Formula	Method	Co spin moment [μ_B]
cubic Laves phase TaCo2	revPBE	0.41